Computed values

Crystal & Space group & Method & Result \\
\hline
GdMg$_{3}$Hg$_{4}$ & Im$\bar{3}$m, #229 & DFT (r2SCAN) & cell volume (16 atoms) 357.6 Å³ \\
CuAu-ordered CuInS$_{2}$ & - & DFT (r2SCAN) & cell volume 85.04 Å³; number of formula units Z 1 \\
SrNiRhSb$_{2}$ & P4/nmm, #129 & DFT (r2SCAN) & cell volume (10 atoms) 212.1 Å³; volume per atom 21.21 Å³ \\
Tm(OH)$_{2}$Cl & Pnma, #62 & r2SCAN+D4 & cell volume (Z = 4) 271.2 Å³; volume per atom 11.30 Å³ \\